First-principles data

Formula	Symmetry	System	Theory	Result
orthorhombic Ba2MoN5Ta	Cmc21, orthorhombic	temperature: 600 K	r2SCAN meta-GGA	median velocity of phonons carrying heat along the worst-conducting direction 1.9 km/s; median τ of heat-carrying phonons along the direction of lowest κ 7.5 ps
triclinic CrF6Si	P-1, triclinic	temperature: 300 K	r2SCAN+U	median velocity of phonons carrying heat along the worst-conducting direction 2.3 km/s; median τ of heat-carrying phonons along the direction of lowest κ 3.8 ps
BaB12H12	P31c	at 600 K	r2SCAN meta-GGA	median group velocity of heat-carrying phonons 2.2 km/s
α-quartz-type boron phosphate	-	temperature: 300 K	r2SCAN meta-GGA	median velocity of phonons carrying heat along the worst-conducting direction 3.2 km/s; median τ of heat-carrying phonons along the direction of lowest κ 5.8 ps
monoclinic libethenite (copper hydroxyphosphate)	-	temperature: 300 K	r2SCAN meta-GGA	median group velocity of heat-carrying phonons 1.9 km/s
orthorhombic HfS3Sn	Pnma, orthorhombic	temperature: 300 K	r2SCAN+rVV10	median group velocity vg of the heat carriers in the direction of maximum thermal conductivity 1.6 km/s; τ_median of heat carriers along the axis of largest κ 7.3 ps
tetragonal BiOS2Y	P4/nmm, tetragonal	temperature: 600 K	r2SCAN+rVV10	median group velocity vg of the heat carriers in the direction of maximum thermal conductivity 2.3 km/s; τ_median of heat carriers along the axis of largest κ 1.5 ps
YPSe2S2	P-1	at 300 K	r2SCAN+rVV10	median group velocity vg of the heat carriers in the direction of maximum thermal conductivity 1.7 km/s; τ_median of heat carriers along the axis of largest κ 14 ps
orthorhombic GeOSSr	Pbcm, orthorhombic	temperature: 600 K	r2SCAN meta-GGA	median velocity of phonons carrying heat along the worst-conducting direction 1.6 km/s; median τ of heat-carrying phonons along the direction of lowest κ 11 ps
monoclinic MnS6Ta2	C2/m, monoclinic	temperature: 300 K	r2SCAN+rVV10	median group velocity vg of the heat carriers in the direction of maximum thermal conductivity 2.7 km/s; τ_median of heat carriers along the axis of largest κ 25 ps
CuAlP2S6	R3	at 300 K	r2SCAN+rVV10	median velocity of phonons carrying heat along the worst-conducting direction 1.8 km/s; median τ of heat-carrying phonons along the direction of lowest κ 17 ps
CoPt3O8	R-3m	at 600 K	r2SCAN+rVV10	median group velocity vg of the heat carriers in the direction of maximum thermal conductivity 3.0 km/s; τ_median of heat carriers along the axis of largest κ 18 ps
hexagonal ordered W0.5Mo0.5Se1.5S0.5	P-6m2, hexagonal	temperature: 600 K	r2SCAN+rVV10	median velocity of phonons carrying heat along the worst-conducting direction 1.4 km/s; median τ of heat-carrying phonons along the direction of lowest κ 72 ps
monoclinic magnesium metagermanate	P21/m, monoclinic	temperature: 600 K	r2SCAN+rVV10	median group velocity vg of the heat carriers in the direction of maximum thermal conductivity 3.4 km/s; τ_median of heat carriers along the axis of largest κ 3.0 ps
SbB3O6	C2	at 600 K	r2SCAN meta-GGA	median group velocity of heat-carrying phonons 3.5 km/s
monoclinic Cs2NiP2S6	P21/c, monoclinic	temperature: 300 K	r2SCAN+rVV10	median group velocity vg of the heat carriers in the direction of maximum thermal conductivity 1.5 km/s; τ_median of heat carriers along the axis of largest κ 5.8 ps